Simulation summary

Crystal & Space group & Method & Kurtz–Perry effective second-harmonic generation coefficient dKP [pm/V] & Maximum SHG coefficient d for parallel pump and harmonic polarizations [pm/V] & Miller's delta [pm/V] \\
\hline
hexagonal barium zinc orthosilicate & P6_3, no. 173 & DFT-r2SCAN & 0.47 & 0.75 & 0.058 \\